NbW6Mo in P4/mmm
functional: r2SCAN
shear modulus: 141 GPa
Young's modulus (Y): 366 GPa
Poisson coefficient: 0.29
theoretical density: 16.7 g cm⁻³
bulk modulus B: 295 GPa
A_U: 0.08

Cd3BeS4 in P-43m, at 600 K
functional: r2SCAN
κ_L: 3.3 W/m-K
isotopically pure lattice thermal conductivity: 3.4 W/m-K
κ_L at 100 nm grain size: 2.0 W/m-K
lattice contribution to the thermal diffusivity: 1.8 mm²/s
heat capacity at constant volume (C_v): 1.81 MJ/(m³ K)
C_v-weighted anharmonic phonon linewidth as % of frequency: 3.5

C5H10N2Te2 in C2/c, at 4 GPa
functional: r2SCAN+D3(BJ)
electron effective mass m*: 1.18 m₀

CdSe(110) (F-43m)/BaHfN2(001) (P4/nmm) interface
functional: r2SCAN+rVV10
work of separation (WoS): 0.741 J m⁻²
shortest distance across the interface: 2.16 Å
interface dipole barrier: 2.52 eV

alpha-Si3N4, nitrogen vacancy (V_N), site 2a at 0 0 0.29, in the growth that favours it most
functional: r2SCAN with HSE06 band edges
formation energy with the Fermi level at midgap: 3.46 eV

Eu2MgTaO6 in P21/c
functional: HSE06
calculated band gap in one spin channel: 6.04 eV

K(HF)(H2PO4) in P21/c
functional: r2SCAN
heat of formation: -1.93 eV per atom

B1 BaS, holes in the valence band
functional: r2SCAN+SOC
Seebeck coefficient S at T = 300 K and doping concentration 1e+18 cm⁻³: 624 μV/K
Seebeck coefficient S at T = 300 K and doping concentration 1e+19 cm⁻³: 429 μV/K
Seebeck coefficient S at T = 300 K and doping concentration 1e+20 cm⁻³: 251 μV/K
Seebeck coefficient S at T = 300 K and doping concentration 1e+21 cm⁻³: 126 μV/K

Li4FeWTe2O12 in P1
functional: r2SCAN+U
hull distance: 66 meV atom⁻¹
theoretical density: 5.89 g cm⁻³

CaIrSi in P4/nmm
functional: r2SCAN
density of electronic states at ε_F: 0.47 per eV per atom

Ru2Ir3 in P21/m
functional: r2SCAN
Ru 4d PDOS per atom integrated over occupied states: 7.2
centroid of the occupied Ru 4d PDOS (E_F = 0): -3.52 eV
Ir 5d PDOS per atom integrated over occupied states: 7.8
centroid of the occupied Ir 5d PDOS (E_F = 0): -4.16 eV

C12H8Br2CoN4 in Pnnm
functional: r2SCAN+rVV10
m_e* (DOS): 15 m₀
effective density of states for electrons at T = 300 K: 1.5e+21 per cm³
energy separation to the next conduction band of the same spin: 0.00 eV
energy offset to the CBM of the other spin channel: 0.07 eV
hole effective mass: 3.7 m₀
m_dh*: 2.5 m₀

Ag2GeO3 in Cmc21
functional: r2SCAN+SOC
remark: The undoped crystal's own electrons and holes change the coefficient by 10 μV/K or more up to 10¹⁸ per cm³ at 300 K, up to 10²⁰ at 600 K and up to 10²⁰ at 900 K, and the second set's often at heavier doping and lower temperature too. Those values, of which some even have their sign reversed, hang on the gap, and on giving electrons and holes the same relaxation time. r2SCAN usually makes a gap too narrow. HSE06 gives these bands a gap of 1.18 eV
undoped electrical conductivity over relaxation time at 300 K: 0.025 ×10¹⁸ per Ω m s
undoped electrical conductivity over relaxation time at 600 K: 0.66 ×10¹⁸ per Ω m s
undoped electrical conductivity over relaxation time at 900 K: 2.4 ×10¹⁸ per Ω m s

ordered Ba0.5Ca0.5HPO4 in P21/c
functional: r2SCAN
one-dimensional rms displacement of Ba atoms at 298 K: 0.095 Å
one-dimensional rms displacement of Ca atoms at 298 K: 0.096 Å
one-dimensional rms displacement of H atoms at 298 K: 0.144 Å
one-dimensional rms displacement of P atoms at 298 K: 0.081 Å
one-dimensional rms displacement of O atoms at 298 K: 0.110 Å

BiTeF in P3m1
functional: r2SCAN+D3(BJ)
calculated E_g (direct): 1.463 eV

Hf6PtSn in Pm-3
functional: r2SCAN
calculated E_g (with SOC): 0.00 eV

BaSnAs2 in I4/mcm, 119Sn Mössbauer parameters
functional: r2SCAN+rVV10
Sn isomer shift δ (vs. CaSnO3 or SnO2): 1.81 mm/s
quadrupole splitting (QS) at the Sn site: 0.12 mm/s
EFG asymmetry parameter η at the Sn site: 0.00

scheelite ErVO4, (001) surface, 8.3 Å film
functional: r2SCAN
surface IP: 7.52 eV

Nb3Mn8Ga in R3m
functional: r2SCAN
calculated band gap E_g: 0.00 eV

CuMg5O6 in C2/m, (131) surface, top layer CuMg5O6, then CuMg5O6, from the bulk band edges
functional: HSE06
surface IP: 5.48 eV

Ba2IrN2 in I4/mmm
functional: r2SCAN
d ln M/d ln V: 1.70
bulk modulus B: 62.4 GPa

LiPaI4 in C2/m
functional: HSE06
calculated direct gap E_g^dir: 0.84 eV

NaFe2Cl6 in C2
functional: r2SCAN+U+rVV10
electron effective mass m*: 23.00 m₀

Mg6CrNiO8 in P4/mmm, neutral oxygen vacancy (V_O) (next to 4 Mg and 2 Ni), 32-atom cell
functional: HISS
total spin magnetic moment of the cell: 10.01 μB
maximum local spin moment: 3.073 μB